Simulation summary

Compound  Symmetry  Method  Tc (μ* = 0.10) [K]  Tc (μ* = 0.16) [K]
Zr3CuO  Cmcm  r²SCAN  5.8  3.2
Ta₂Ge  I4/mcm  r²SCAN  4.5  2.3
ZnIn₅S₈  F4̄3m  r²SCAN  2.0  0.63
Ti₇NbN₈  Fm3̄m  r²SCAN  22  15
Mg₂Rh₄GaSn  P4/mmm  r²SCAN  0.00  0.00
Ti5Si3O  P63/mcm  r²SCAN  0.00  0.00